First-principles data

Q: What does PBEsol give for Mn8In (I4/mmm)?
A: The cell volume is 205.8 Å³ and the number of atoms in the cell is 18.

Q: What does PET-OMat-S (machine-learned potential) give for Ag₃Se₄Ta (P4̄3m, cubic)?
A: The unit cell volume (8 atoms) is 247.2 Å³.

Task: estimate the r²SCAN result for Ag₂AuSn₄ (C2/m, monoclinic).
Answer: unit cell volume 328.6 Å³ and number of formula units Z 2

Q: What does rev-vdW-DF2 give for moncheite (platinum ditelluride)?
A: The volume of the unit cell (Z = 1) is 75.14 Å³ and the volume per atom is 25.05 Å³.